Computed values

niobium vanadium germanide Nb4VGe (space group #38) by revTPSS (remark: doubtful: it includes the strain energy of another functional's geometry) -> energy of mixing from V5Ge and Nb5Ge in the Cmmm structure 30.55 meV/atom